DFT (r2SCAN) predicts that K₂GeSi₃O₉ (space group P6₃/m) has a magnetic moment of 0.00 μB per formula unit.
DFT (r2SCAN) predicts that MnNi₄Ge (space group C2/m) has a magnetic moment of 0.00 μB per formula unit.
r²SCAN+rVV10 predicts that Tl₁₀Hg₃Cl₁₆ (space group I4/m) has a magnetic moment of 0.00 μB per formula unit.
DFT (r2SCAN) predicts that La₄Si₄O₅N₆ (space group P2₁3) has a magnetic moment of 0.00 μB per formula unit.
DFT (r2SCAN) gives Li₆CaBr₈ (space group Fm3̄m) a magnetic moment of 0.00 μB per formula unit.
r²SCAN+rVV10 predicts that NaGaCl₄ (space group I4̄) has a magnetic moment of 0.00 μB per formula unit.
DFT (r2SCAN) predicts that Sr₂Ni₉Sn (space group Cmmm) (remark: the magnetic order is undecided) has a magnetic moment of 2.97 μB per formula unit.
r²SCAN+U gives CrTc₂O₂F₇ (space group C2) a magnetic moment of 0.00 μB per formula unit.